Compound, Space group, System, Theory, Softest optical mode frequency at q = 0 (negative if unstable) [cm^-1]
Ni₃O₂, No. 166, -, PET-OMAD-S (machine-learned potential), 157.2
NiAgIn2, Fm-3m, -, PET-OMat-S (machine-learned potential), 78.80
AlWN₂, No. 156, -, DFT-PBEsol, 172.8
In3PAs2, I-4m2, "+3% biaxial strain in the (001) plane, other dimensions held", GFN1-xTB (tight binding), 38.65